r2SCAN+SOC predicts that tetragonal CrFeRh₄Ga₂ (P4/mmm, No. 123) has a magnetic anisotropy constant of 1.20 MJ/m³, a magnetic anisotropy energy of 0.41 meV per magnetic atom, a magnetic anisotropy field of 3.5 T, a magnetic hardness parameter of 1.42, a bound on the energy product of 149 kJ/m³ and a spin magnetisation of 0.87 T.